Simulation summary

monoclinic PtSi<sub>15</sub>O<sub>32</sub> (C2, No. 5)
functional: r²SCAN0
net spin moment: 0.00 μ_B/atom

tetragonal Zn<sub>4</sub>PNCl<sub>2</sub> (I-42m, No. 121)
functional: r²SCAN+rVV10
net spin moment: 0.00 μ_B/atom

Fe3PdNi6 (P21/m), (001) surface, 8.2 Å film
functional: HSE06 hybrid DFT
net spin moment: 1.52 μ_B/atom

orthorhombic MoFeP (Pnma, No. 62)
functional: r2SCAN meta-GGA
net spin moment: 0.00 μ_B/atom

trigonal europium(III) fluoride (P-3m1, No. 164)
functional: r2SCAN meta-GGA
net spin moment: 1.50 μ_B/atom

monoclinic CrUI<sub>6</sub> (C2/m, No. 12)
functional: r²SCAN+U+rVV10
net spin moment: 0.75 μ_B/atom

cubic TiVFeCo (F-43m, No. 216), under biaxial strain of -0.8% in the (001) plane
functional: r2SCAN meta-GGA
net spin moment: 0.44 μ_B/atom

monoclinic In<sub>2</sub>Te<sub>3</sub>Se<sub>2</sub> (C2/m, No. 12)
functional: r²SCAN+rVV10
net spin moment: 0.00 μ_B/atom

monoclinic TiIrF<sub>5</sub> (C2/c, No. 15)
functional: r²SCAN+U
net spin moment: 0.00 μ_B/atom

FeCo3 (Pm-3m)
functional: r2SCAN meta-GGA
net spin moment: 2.04 μ_B/atom

Fr2SrCaBi2 (Pmc21)
functional: r²SCAN+rVV10
net spin moment: 0.00 μ_B/atom

hexagonal TaCoAl (P-62m, No. 189)
functional: r2SCAN meta-GGA
net spin moment: 0.33 μ_B/atom

rhombohedral BaCa<sub>2</sub>(AsO<sub>4</sub>)<sub>2</sub> (R-3, No. 148)
functional: r2SCAN meta-GGA
net spin moment: 0.00 μ_B/atom

orthorhombic FePSe (Immm, No. 71), in the unit cell of TiPSe
functional: r2SCAN meta-GGA
net spin moment: 0.88 μ_B/atom

trigonal Ba<sub>2</sub>Mg<sub>4</sub>Bi<sub>3</sub>Sb (P3m1, No. 156)
functional: r2SCAN meta-GGA
net spin moment: 0.00 μ_B/atom

monoclinic HgZnGa<sub>3</sub>As<sub>3</sub>Se<sub>2</sub> (Cm, No. 8)
functional: r2SCAN meta-GGA
net spin moment: 0.00 μ_B/atom

tetragonal Fe<sub>2</sub>TeS<sub>6</sub> (P4<sub>2</sub>/mnm, No. 136), under 5 GPa
functional: AM05
net spin moment: 0.36 μ_B/atom

tetragonal BaCoNiAs<sub>2</sub> (I-4m2, No. 119)
functional: r2SCAN meta-GGA
net spin moment: 0.36 μ_B/atom

tetragonal YSc<sub>2</sub>Rh<sub>4</sub>Al (P4/mmm, No. 123)
functional: r2SCAN meta-GGA
net spin moment: 0.00 μ_B/atom

orthorhombic lanthanum oxynitrate (Pmmn, No. 59)
functional: r2SCAN meta-GGA
net spin moment: 0.00 μ_B/atom

tetragonal In<sub>2</sub>SnSe (I-42d, No. 122)
functional: HSE06 hybrid DFT
net spin moment: 0.00 μ_B/atom

monoclinic Ti<sub>2</sub>NbC<sub>2</sub> (C2/c, No. 15)
functional: GGA-PBEsol
net spin moment: 0.00 μ_B/atom

orthorhombic MnNi<sub>14</sub>Pt (Amm2, No. 38)
functional: r2SCAN meta-GGA
net spin moment: 0.89 μ_B/atom

OsCl4 (Cmmm)
functional: HSE06+D3
net spin moment: 0.00 μ_B/atom